First-principles data

Task: estimate the r2SCAN+rVV10 result for Cs2GaNbSe5 (#5).
Answer: unit cell volume (Z = 4) 1140 Å³ and volume per atom 31.66 Å³

Task: estimate the r²SCAN result for Sn2Ta (#70).
Answer: unit cell volume (48 atoms) 1073 Å³

Task: estimate the LDA result for Ga2BiSb (P-4m2).
Answer: unit cell volume (4 atoms) 118.6 Å³

Q: What does MACE-MPA-0 (machine-learned potential) give for Al2CuTi2 (#107)?
A: The unit cell volume (Z = 2) is 151.2 Å³.

Task: estimate the r2SCAN+rVV10 result for Ga2O6U (#162).
Answer: unit cell volume 99.72 Å³, number of formula units Z 1 and volume per atom 11.08 Å³

Task: estimate the PET-MAD-S 1.6+D3(BJ) (machine-learned potential) result for PbMg3S4 (R3m).
Answer: unit cell volume (hexagonal axes) 597.4 Å³, number of atoms in the cell 24 and volume per atom 24.89 Å³

Q: What does PBEsol give for BaSnO3 (barium stannate) (#166)?
A: The unit cell volume (hexagonal axes) is 686.2 Å³ and the number of formula units Z is 9.

Task: estimate the HSE06 result for CaHfO8P2 (#12).
Answer: unit cell volume 318.7 Å³, number of formula units Z 2 and volume per atom 13.28 Å³

Q: What does LDA give for Hf2CTe2 (I4/mmm)?
A: The unit cell volume (10 atoms) is 241.3 Å³.

Task: estimate the r2SCAN+D3(BJ) result for TaF4 (tantalum tetrafluoride) (#139).
Answer: unit cell volume 130.3 Å³, number of formula units Z 2 and volume per atom 13.03 Å³

Q: What does r²SCAN give for Na2O4RbTa (#121)?
A: The unit cell volume is 268.5 Å³ and the number of atoms in the cell is 16.

Q: What does PBEsol give for AsFrNa2S4 (#121)?
A: The unit cell volume (16 atoms) is 453.9 Å³.

Task: estimate the r²SCAN result for LaInO (P4/nmm).
Answer: unit cell volume 148.7 Å³ and number of formula units Z 2

Q: What does MACE-MPA-0 (machine-learned potential) give for rhombohedral GaLaO3 (R-3c)?
A: The unit cell volume (hexagonal axes, 30 atoms) is 363.9 Å³ and the volume per atom is 12.13 Å³.

Task: estimate the r2SCAN+rVV10+SOC result for PSiF7 (P-1).
Answer: unit cell volume (Z = 2) 245.6 Å³

Q: What does r2SCAN+rVV10 give for EuLiPSe4 (#40)?
A: The unit cell volume is 703.9 Å³ and the number of formula units Z is 4.

Q: What does SevenNet-l3i5 (machine-learned potential) give for Cu6GaGe (#25)?
A: The unit cell volume is 101.3 Å³ and the number of atoms in the cell is 8.

Task: estimate the PBEsol result for Ge2SiSn (#160).
Answer: unit cell volume (hexagonal axes) 297.1 Å³ and number of formula units Z 3

Q: What does r2SCAN+U give for CeI6Na2Tl (#146)?
A: The unit cell volume (hexagonal axes, 30 atoms) is 1293 Å³ and the volume per atom is 43.11 Å³.

Task: estimate the PET-MAD-S 1.6 (machine-learned potential) result for Ca6FNSi2 (#225).
Answer: unit cell volume 863.6 Å³, number of formula units Z 4 and volume per atom 21.59 Å³

Task: estimate the PET-OMat-S (machine-learned potential) result for NiSi4TaTi2 (#6).
Answer: unit cell volume (8 atoms) 114.6 Å³ and volume per atom 14.33 Å³

Q: What does r²SCAN give for Mn2S4Ti (#8)?
A: The unit cell volume (14 atoms) is 260.5 Å³.

Task: estimate the r²SCAN result for Ag2Cu2EuGe4La (#21).
Answer: unit cell volume (20 atoms) 388.8 Å³ and volume per atom 19.44 Å³

Task: estimate the PET-OMat-S+D3(BJ) (machine-learned potential) result for CdAsS2Br (C2/m).
Answer: unit cell volume 460.0 Å³ and number of atoms in the cell 20